According to r2SCAN+rVV10, a film of tetragonal TiSb2(110) on L-Mg2NF(001) has a shortest distance across of 1.89 Å and an interface dipole of 2.09 eV.
At the DFT-LDA level, La2YGa (P4/mmm) (remark: doubtful) shows a density of states within about 0.2 eV of the Fermi level of 1.138 states/eV per atom.
According to r2SCAN+U, Ba4FeRuO8 (Cmmm) (at 300 K) has a frequency below which heat is carried in 100 nm grains (50%) of 66 cm-1 and a frequency below which heat is carried in 100 nm grains (90%) of 242 cm-1.
When SiO2 (P3221) is measured, the electronic permittivity is 2.4 (α-quartz), the refractive index is 1.544 (quartz, optical frequencies) and the size of the birefringence is 0.009 (quartz, approximate value). According to r²SCAN, alpha-quartz SiO2 (P3221) has an electronic permittivity of 2.38, an ionic permittivity of 2.08, a refractive index of 1.54, a birefringence of 0.009, a reflectance below the gap of 0.046 and an electronic polarisability of 2.85 Å³ per formula unit.
At the r²SCAN level, tetragonal La2Pt3Si4Sn (P-4m2) shows a unscreened plasma energy of free electrons of 4.05 eV, a least unscreened plasma energy over polarisations of 2.52 eV, a lowest plasmon of 15.88 eV, a sunlight absorbed by an opaque piece of 45 %, a daylight through a 10 nm film of 25 % and a width of hyperbolic range of 0.00 eV.
At the r2SCAN+U level, orthorhombic F6FeFrMn (Imma) shows a sizes of spin moments (with spin-orbit coupling, Mn) of 4.18 μB and a sizes of spin moments (with spin-orbit coupling, Fe) of 4.05 μB.
At the r²SCAN level, Ba2Hf7O16 (R-3) (at 300 K) shows a lattice thermal conductivity of 4.7 W/(m K), an isotopically pure lattice thermal conductivity of 4.7 W/(m K), a lattice thermal conductivity in 100 nm grains of 3.3 W/(m K), a lattice thermal diffusivity of 1.9 mm²/s, an isochoric heat capacity of 2.52 MJ/(m³ K) and a heat capacity weighted anharmonic linewidth percent of frequency of 2.7.
At the HSE level, Li2HgSiS3Te (Cm) shows a volume of 22.8 Å³/atom.
At the r2SCAN+rVV10 level, monoclinic AsCdClSe2 (C2/m) shows a field gradient Vzz (As) of -14.0 ×10²¹ V/m², a field gradient's asymmetry (As) of 0.03, a quadrupole coupling size (As) of 106 MHz, a highest NQR line (As) of 52.8 MHz, a field gradient Vzz (Cl) of -7.65 ×10²¹ V/m² and a field gradient's asymmetry (Cl) of 0.46.
At the r2SCAN+rVV10 level, monoclinic CrSe3Sn (P21/m) (T/K = 600) shows a frequency below which heat is carried in 100 nm grains (50%) of 45 cm-1 and a frequency below which heat is carried in 100 nm grains (90%) of 107 cm-1.
At the HSE level, andradite (Ca3Fe2O12Si3) shows a calculated band gap of 3.99 eV.
According to RPBE, YNi4P2 (P42/mnm) has an adsorption energy of H by RPBE of -0.57 eV, an adsorption energy of CH3 by RPBE of 0.67 eV and an adsorption energy of H less that of CH3 by RPBE of -1.24 eV.